Simulation summary

| crystal | space group | method | lowest zone-center optical phonon frequency (negative if imaginary) [cm⁻¹] |
|---|---|---|---|
| Be2Zn3S2Se3 | R3m | DFT (PBEsol) | 43.68 |